Simulation summary

## cubic CuRh$_2$O$_4$
r2SCAN+U results
calculated band gap E$_g$: 0.00 eV

## Rb$_3$KBa$_2$Cu$_2$ (P3)
r2SCAN results
density: 2.28 g/cm3
ΔE vs. competing phases: 14 meV per atom
cohesive energy per atom: 1.88 eV/atom
density of states at the Fermi energy: 0.78 per eV per atom

## Ca$_4$Ta$_2$O$_9$ (P2$_1$/c), La substituting for Ca, 4e site (0.29, 0.5, 0.77)
r2SCAN with HSE06 band edges results
remark: further charges may be stable
(0/+1) CTL above the VBM: 4.90 eV
(0/+1) CTL below the CBM: 0.68 eV

## 1T-niobium(IV) sulfide (P$\bar{3}$m1)
rMS-RPBEl results
remark: doubtful: it includes the strain energy of another functional's geometry
heat of formation: -0.89 eV/atom
experimental value: NbS2 (phase not stated): formation enthalpy = -356 kJ/mol (298.15 K)

## FeCoIr$_2$Be$_2$Si$_2$ (P$\bar{4}$m2)
r2SCAN results
λ$_{dip}$ (reflectance): 460 nm
reflectivity at the dip: 43 %

## wurtzite indium monoarsenide, (0001) in-plane biaxial strain of -4.5%
PET-OMAD-S (machine-learned potential) results
strain energy: 42.79 meV per atom
avg. in-plane stress (+ = tension): -5.691 GPa

## zinc tungsten oxide (ZnWO$_4$) (P2$_1$/c)
r2SCAN+SOC results
remark: The undoped crystal's own electrons and holes change the coefficient by 10 μV/K or more up to 10¹⁸ per cm³ at 900 K, and the second set's often at heavier doping and lower temperature too. Those values hang on the gap, and on giving electrons and holes the same relaxation time. r2SCAN usually makes a gap too narrow. HSE06 gives these bands a gap of 2.03 eV
undoped Seebeck coefficient at 600 K: -257 μV K⁻¹
undoped Seebeck coefficient at 900 K: -216 μV K⁻¹

## Zn$_3$MoN$_4$ (Pmn2$_1$), (0 1 0)-oriented surface, Zn$_2$N$_2$-terminated, with ZnMoN beneath
r2SCAN results
change in distance of the outermost N atoms from the slab midplane on relaxation: -0.04 Å
change in distance of the outermost Zn atoms from the slab midplane on relaxation: -0.31 Å